Calculated properties

* tetragonal MgB$_{2}$Se$_{4}$ (I4/m): SevenNet-l3i5 (machine-learned potential) unit cell volume (Z = 2) 300.9 Å³